Simulation summary

compound	symmetry	case	theory	remark	result
As4S3	R3m	temperature: 600, bands: hse06, carriers: holes, doping: 21	strained cells' levels (r²SCAN, without spin-orbit coupling)	-	deformation potential constant for holes 1.2 eV
Mg4P6ON12	I-43m	at 600 K	r2SCAN	-	phonon thermal conductivity of the isotopically pure crystal 17 W/m-K; heat capacity at constant volume (C_v) 2.99 MJ/(m³ K); heat-capacity-weighted relative anharmonic linewidth (% of phonon frequency) 1.2; 100 × F_cubic/F_harmonic at classical thermal displacements 15
Zr2SeS3	C2/m	interstitial H	HSE06	-	ε(0/+) − E_v 1.33 eV; donor ionization energy (0/+) 0.01 eV
Tl3PO3S	P6_3	-	HSE06	-	calculated energy band gap 3.10 eV
C9H21Cl2N3OPt	P-1	-	r²SCAN+rVV10	-	volume 9.1 A^3/atom
AgCu2Pt	I-4m2	-	PET-OMat-S (machine-learned potential)	without LO-TO splitting	highest Γ-point phonon frequency 202 cm^-1
LaScO2	R-3m	-	PBEsol	-	minimum optical phonon frequency ω_min at the Γ point (imaginary modes negative) 134.3 cm^-1
CoS2	Pnnm	-	r2SCAN	-	electric field gradient V_zz at Co 2.08 ×10²¹ V/m²; asymmetry parameter of the electric field gradient at Co 0.69; modulus of the cobalt nuclear quadrupole coupling e²Qq/h 21.1 MHz; highest NQR transition frequency for Co 4.29 MHz; electric field gradient V_zz at S 17.4 ×10²¹ V/m²; asymmetry parameter of the electric field gradient at S 0.19
Ca2InN	Cmcm	-	r2SCAN	-	Drude plasma frequency 2.77 eV; Fermi velocity v_F (rms) 4.63 ×10⁵ m/s; figure of merit ρ_0λ 33.3 ×10⁻¹⁶ Ω m²; lowest Drude plasma frequency 0.54 eV; largest principal plasma frequency 3.89 eV; resistivity × MFP along the best axis 17.2 ×10⁻¹⁶ Ω m²
tantalum diarsenide (100) [C2/m] on top of Y3GaO6(110) [Cmc2_1]	-	-	r²SCAN+rVV10 with HSE06 band edges	this method failed a lab check: a barrier's change between two metals on one substrate	φ_Bn 2.45 eV; φ_Bp 2.99 eV
BiNbSbSe6	P1	-	r²SCAN+rVV10	-	magnetic moment per atom 0.00 Bohr magnetons per atom
PbHfS3	Pnma	electrons in the conduction band	r²SCAN+SOC	-	maximum power factor per unit relaxation time (PF/τ) at 300 K 14 ×10¹⁰ W/(m K² s); maximum power factor per unit relaxation time (PF/τ) at 600 K 33 ×10¹⁰ W/(m K² s); maximum power factor per unit relaxation time (PF/τ) at 900 K 47 ×10¹⁰ W/(m K² s)